First-principles data

| compound | space group | case | functional | remark | result |
|---|---|---|---|---|---|
| α-PbO2-type magnesium difluoride | - | F vacancy | r2SCAN with HSE06 band edges | - | ZPL energy for hole capture by the 0 charge state 7.17 eV; Franck–Condon shift for hole capture at charge 0 2.09 eV; avg. phonon energy (h⁺ capture at q = 0) 52 meV; lower limit on the Huang–Rhys factor for hole capture by a center of charge 0 40.3; classical activation barrier to radiationless hole capture at a centre of charge 0 3.08 eV; vertical emission energy for radiative hole capture by the 0 state 5.08 eV |
| Cd2ZnS3 | Imm2 | S on Zn's site | r2SCAN with HSE06 band edges | - | 0–0 transition energy for electron capture starting from charge state +1 1.48 eV; reorganisation energy λ for electron capture by a centre of charge +1 0.64 eV; average phonon energy for electron capture in charge state +1 21 meV; lower limit of the Huang-Rhys parameter for electron capture at q = +1 30.6; classical NMP barrier (e⁻ capture, initial charge state +1) 0.27 eV; luminescence band maximum for radiative capture of an electron by the defect with charge +1 0.84 eV |
| α-pentalithium aluminate | - | substitutional F impurity at the O site, Wyck. 8c, x/a = 0.23, y/b = 0.24, z/c = 0.75 | r2SCAN with HSE06 band edges | - | ZPL energy for hole capture by the 0 charge state 5.65 eV; Franck–Condon shift for hole capture at charge 0 2.19 eV; avg. phonon energy (h⁺ capture at q = 0) 55 meV; lower limit on the Huang–Rhys factor for hole capture by a center of charge 0 39.6; classical activation barrier to radiationless hole capture at a centre of charge 0 1.36 eV; vertical emission energy for radiative hole capture by the 0 state 3.45 eV |
| C<sub>8</sub>H<sub>12</sub>Br<sub>2</sub>O<sub>4</sub> | P2<sub>1</sub>/c | H vacancy, 4e site (0.31, 0.06, 0.48) | r2SCAN+rVV10 with HSE06 band edges | - | ZPL energy for hole capture by the -1 charge state 3.04 eV; Franck–Condon shift for hole capture at charge -1 0.80 eV; avg. phonon energy (h⁺ capture at q = -1) 45 meV; classical activation barrier to radiationless hole capture at a centre of charge -1 1.57 eV; vertical emission energy for radiative hole capture by the -1 state 2.24 eV; emission linewidth at room temperature for hole capture by the -1 charge state 0.53 eV |
| 2H-MoS2 | P63/mmc | interstitial Zn | HSE06 | further charges may be stable | 0–0 transition energy for electron capture starting from charge state +2 0.85 eV; reorganisation energy λ for electron capture by a centre of charge +2 0.03 eV; luminescence band maximum for radiative capture of an electron by the defect with charge +2 0.82 eV; spectral width of the emission at room temperature (e⁻ capture, initial q = +2) 0.09 eV |
| La2MgGeO6 | R-3 | Ca on La's site | r2SCAN with HSE06 band edges | - | 0–0 transition energy for electron capture starting from charge state 0 5.17 eV; reorganisation energy λ for electron capture by a centre of charge 0 1.27 eV; average phonon energy for electron capture in charge state 0 56 meV; lower limit of the Huang-Rhys parameter for electron capture at q = 0 22.9; classical NMP barrier (e⁻ capture, initial charge state 0) 2.99 eV; luminescence band maximum for radiative capture of an electron by the defect with charge 0 3.90 eV |
| InGa<sub>2</sub>As<sub>3</sub> | Cc | In vacancy | r2SCAN+rVV10 with HSE06 band edges | - | ZPL energy for hole capture by the 0 charge state 0.70 eV; Franck–Condon shift for hole capture at charge 0 0.28 eV; avg. phonon energy (h⁺ capture at q = 0) 14 meV; lower limit on the Huang–Rhys factor for hole capture by a center of charge 0 19.9; classical activation barrier to radiationless hole capture at a centre of charge 0 0.16 eV; vertical emission energy for radiative hole capture by the 0 state 0.42 eV |
| La<sub>3</sub>GaO<sub>6</sub> | Cmc2<sub>1</sub> | O vacancy, Wyckoff 8b, (x, y, z) = (0.16, 0.01, 0.27) | r2SCAN with HSE06 band edges | further charges may be stable | ZPL energy for hole capture by the +1 charge state 3.52 eV; Franck–Condon shift for hole capture at charge +1 0.90 eV; avg. phonon energy (h⁺ capture at q = +1) 42 meV; lower limit on the Huang–Rhys factor for hole capture by a center of charge +1 21.4; classical activation barrier to radiationless hole capture at a centre of charge +1 1.91 eV; vertical emission energy for radiative hole capture by the +1 state 2.62 eV |
| P<sub>4</sub>ON<sub>6</sub> | Pnnm | N on the O site | r2SCAN with HSE06 band edges | - | 0–0 transition energy for electron capture starting from charge state 0 4.48 eV; reorganisation energy λ for electron capture by a centre of charge 0 0.69 eV; average phonon energy for electron capture in charge state 0 114 meV; luminescence band maximum for radiative capture of an electron by the defect with charge 0 3.79 eV; spectral width of the emission at room temperature (e⁻ capture, initial q = 0) 0.67 eV |
| perovskite SrHfS3 | Pnma | Co on Hf's site | r2SCAN with HSE06 band edges | - | 0–0 transition energy for electron capture starting from charge state -1 1.61 eV; reorganisation energy λ for electron capture by a centre of charge -1 0.41 eV; average phonon energy for electron capture in charge state -1 36 meV; lower limit of the Huang-Rhys parameter for electron capture at q = -1 11.5; classical NMP barrier (e⁻ capture, initial charge state -1) 0.88 eV; luminescence band maximum for radiative capture of an electron by the defect with charge -1 1.20 eV |
| BiMgVO<sub>5</sub> | P2<sub>1</sub>/c | substitutional N impurity at the O site, 4e site (0.3, 0.57, 0.83) | r2SCAN with HSE06 band edges | - | 0–0 transition energy for electron capture starting from charge state 0 2.68 eV; reorganisation energy λ for electron capture by a centre of charge 0 1.00 eV; average phonon energy for electron capture in charge state 0 70 meV; lower limit of the Huang-Rhys parameter for electron capture at q = 0 14.2; classical NMP barrier (e⁻ capture, initial charge state 0) 0.71 eV; luminescence band maximum for radiative capture of an electron by the defect with charge 0 1.68 eV |
| Sr<sub>3</sub>ScP<sub>3</sub> | P2<sub>1</sub>/c | Sr vacancy, 4e site (0.31, 0.74, 0.79) | r2SCAN+rVV10 with HSE06 band edges | further charges may be stable | 0–0 transition energy for electron capture starting from charge state -1 1.61 eV; reorganisation energy λ for electron capture by a centre of charge -1 0.40 eV; average phonon energy for electron capture in charge state -1 26 meV; lower limit of the Huang-Rhys parameter for electron capture at q = -1 15.5; classical NMP barrier (e⁻ capture, initial charge state -1) 0.93 eV; luminescence band maximum for radiative capture of an electron by the defect with charge -1 1.22 eV |
| zinc tantalate (ZnTa<sub>2</sub>O<sub>6</sub>) | P4<sub>2</sub>/mnm | substitutional Co impurity at the Zn site | r2SCAN with HSE06 band edges | further charges may be stable | 0–0 transition energy for electron capture starting from charge state +1 2.91 eV; reorganisation energy λ for electron capture by a centre of charge +1 0.67 eV; average phonon energy for electron capture in charge state +1 74 meV; lower limit of the Huang-Rhys parameter for electron capture at q = +1 9.1; classical NMP barrier (e⁻ capture, initial charge state +1) 1.86 eV; luminescence band maximum for radiative capture of an electron by the defect with charge +1 2.24 eV |
| Si5O(PO4)6 | R-3 | Mn on Si's site, site 6c at 0 0 0.43 | r2SCAN with HSE06 band edges | further charges may be stable | ZPL energy for hole capture by the -2 charge state 4.55 eV; Franck–Condon shift for hole capture at charge -2 1.38 eV; avg. phonon energy (h⁺ capture at q = -2) 91 meV; lower limit on the Huang–Rhys factor for hole capture by a center of charge -2 15.1; classical activation barrier to radiationless hole capture at a centre of charge -2 1.83 eV; vertical emission energy for radiative hole capture by the -2 state 3.17 eV |
| AgZn<sub>3</sub>GaS<sub>5</sub> | P1 | Ga vacancy, Wyckoff position 1a (0.01, 0.19, 0.6) | r2SCAN with HSE06 band edges | further charges may be stable | 0–0 transition energy for electron capture starting from charge state -2 1.03 eV; reorganisation energy λ for electron capture by a centre of charge -2 0.32 eV; average phonon energy for electron capture in charge state -2 26 meV; lower limit of the Huang-Rhys parameter for electron capture at q = -2 12.3; classical NMP barrier (e⁻ capture, initial charge state -2) 0.39 eV; luminescence band maximum for radiative capture of an electron by the defect with charge -2 0.71 eV |
| strontium selenite (SrSeO<sub>3</sub>) | P2<sub>1</sub>/m | H interstitial | r2SCAN with HSE06 band edges | - | ZPL energy for hole capture by the -1 charge state 2.97 eV; Franck–Condon shift for hole capture at charge -1 1.10 eV; avg. phonon energy (h⁺ capture at q = -1) 55 meV; lower limit on the Huang–Rhys factor for hole capture by a center of charge -1 19.9; classical activation barrier to radiationless hole capture at a centre of charge -1 0.80 eV; vertical emission energy for radiative hole capture by the -1 state 1.87 eV |
| Na<sub>5</sub>Hf<sub>2</sub>F<sub>13</sub> | C2/m | F vacancy, crystallographic position 8j, x/a = 0.13, y/b = 0.27, z/c = 0.93 | r2SCAN with HSE06 band edges | further charges may be stable | ZPL energy for hole capture by the 0 charge state 7.35 eV; Franck–Condon shift for hole capture at charge 0 2.16 eV; avg. phonon energy (h⁺ capture at q = 0) 39 meV; lower limit on the Huang–Rhys factor for hole capture by a center of charge 0 54.8; classical activation barrier to radiationless hole capture at a centre of charge 0 3.12 eV; vertical emission energy for radiative hole capture by the 0 state 5.19 eV |
| Zn<sub>2</sub>Ge<sub>2</sub>AsP<sub>3</sub> | C2 | substitutional Er impurity at the Zn site | r2SCAN with HSE06 band edges | - | ZPL energy for hole capture by the 0 charge state 1.56 eV; Franck–Condon shift for hole capture at charge 0 0.12 eV; avg. phonon energy (h⁺ capture at q = 0) 30 meV; lower limit on the Huang–Rhys factor for hole capture by a center of charge 0 3.8; classical activation barrier to radiationless hole capture at a centre of charge 0 4.51 eV; vertical emission energy for radiative hole capture by the 0 state 1.44 eV |
| RbNdMo2O8 | Pbcn | Rb on Nd's site | r2SCAN with HSE06 band edges | - | 0–0 transition energy for electron capture starting from charge state -1 2.76 eV; reorganisation energy λ for electron capture by a centre of charge -1 1.52 eV; average phonon energy for electron capture in charge state -1 59 meV; classical NMP barrier (e⁻ capture, initial charge state -1) 0.25 eV; luminescence band maximum for radiative capture of an electron by the defect with charge -1 1.24 eV; spectral width of the emission at room temperature (e⁻ capture, initial q = -1) 0.78 eV |
| o-hafnium dioxide | Pca2<sub>1</sub> | substitutional Ca impurity at the Hf site | r2SCAN with HSE06 band edges | further charges may be stable | 0–0 transition energy for electron capture starting from charge state -1 4.98 eV; reorganisation energy λ for electron capture by a centre of charge -1 1.15 eV; average phonon energy for electron capture in charge state -1 52 meV; lower limit of the Huang-Rhys parameter for electron capture at q = -1 22.0; classical NMP barrier (e⁻ capture, initial charge state -1) 3.17 eV; luminescence band maximum for radiative capture of an electron by the defect with charge -1 3.83 eV |
| Ge<sub>3</sub>O<sub>4</sub> | P4<sub>2</sub>/mbc | substitutional Cl impurity at the O site, Wyckoff position 8g (0.33, 0.83, 0.25) | r2SCAN with HSE06 band edges | - | ZPL energy for hole capture by the 0 charge state 2.22 eV; Franck–Condon shift for hole capture at charge 0 0.69 eV; avg. phonon energy (h⁺ capture at q = 0) 41 meV; lower limit on the Huang–Rhys factor for hole capture by a center of charge 0 16.9; classical activation barrier to radiationless hole capture at a centre of charge 0 0.83 eV; vertical emission energy for radiative hole capture by the 0 state 1.52 eV |
| Na<sub>5</sub>Pr<sub>4</sub>Si<sub>4</sub>O<sub>16</sub>F | I-4 | F on the O site, Wyckoff position 8g (0.2, 0.77, 0.05) | r2SCAN with HSE06 band edges | - | ZPL energy for hole capture by the -1 charge state 4.85 eV; Franck–Condon shift for hole capture at charge -1 1.47 eV; avg. phonon energy (h⁺ capture at q = -1) 73 meV; lower limit on the Huang–Rhys factor for hole capture by a center of charge -1 20.1; classical activation barrier to radiationless hole capture at a centre of charge -1 1.95 eV; vertical emission energy for radiative hole capture by the -1 state 3.38 eV |
| Ca<sub>5</sub>(BO<sub>3</sub>)<sub>3</sub>F | Cm | interstitial O | r2SCAN with HSE06 band edges | - | 0–0 transition energy for electron capture starting from charge state 0 3.68 eV; reorganisation energy λ for electron capture by a centre of charge 0 4.27 eV |
| NaYRuH6 | F-43m | Zr on Y's site | r2SCAN with HSE06 band edges | - | ZPL energy for hole capture by the 0 charge state 3.61 eV; Franck–Condon shift for hole capture at charge 0 0.34 eV; avg. phonon energy (h⁺ capture at q = 0) 88 meV; lower limit on the Huang–Rhys factor for hole capture by a center of charge 0 3.8; classical activation barrier to radiationless hole capture at a centre of charge 0 7.96 eV; vertical emission energy for radiative hole capture by the 0 state 3.28 eV |
| hexagonal Ga2S3 | P61 | Zn on Ga's site, site 6a at 0.01 0.33 0 | r2SCAN with HSE06 band edges | further charges may be stable | 0–0 transition energy for electron capture starting from charge state 0 2.13 eV; reorganisation energy λ for electron capture by a centre of charge 0 0.42 eV; average phonon energy for electron capture in charge state 0 33 meV; lower limit of the Huang-Rhys parameter for electron capture at q = 0 12.5; classical NMP barrier (e⁻ capture, initial charge state 0) 1.77 eV; luminescence band maximum for radiative capture of an electron by the defect with charge 0 1.72 eV |
| Zn<sub>2</sub>WO<sub>4</sub> | C2/c | substitutional Al impurity at the Zn site | r2SCAN with HSE06 band edges | - | ZPL energy for hole capture by the 0 charge state 1.29 eV; Franck–Condon shift for hole capture at charge 0 0.61 eV; avg. phonon energy (h⁺ capture at q = 0) 68 meV; classical activation barrier to radiationless hole capture at a centre of charge 0 0.19 eV; vertical emission energy for radiative hole capture by the 0 state 0.68 eV; emission linewidth at room temperature for hole capture by the 0 charge state 0.51 eV |